SrO2(001) on a KTaO3(100) substrate by r2SCAN+rVV10 -> work of separation 0.30 J m⁻², shortest distance across the interface 2.61 Å, interfacial dipole 0.80 eV